First-principles data

Nb6MoRh (space group Cmmm, #65) by PET-MAD-S 1.6 (machine-learned potential) → Hill-averaged shear modulus GH 55.75 GPa, Hill-averaged Young's modulus 149.0 GPa, isotropic Poisson ratio (VRH) 0.337, polycrystalline P-wave velocity 4.970 km s⁻¹, speed of sound (shear waves, polycrystal) 2.467 km s⁻¹, Debye temperature from elastic constants 319.7 K
La5Lu3Si8O28 (space group P1, #1) by SevenNet-0 (machine-learned potential) → Hill-averaged shear modulus GH 43.89 GPa, Hill-averaged Young's modulus 117.8 GPa, highest phonon frequency at q = 0 for the cell used in the calculation 975.0 cm-1, ΔE_mix vs. P43212 Lu2Si2O7 and P43212 La2Si2O7 19.68 meV atom⁻¹, isotropic Poisson ratio (VRH) 0.342, polycrystalline P-wave velocity 5.813 km s⁻¹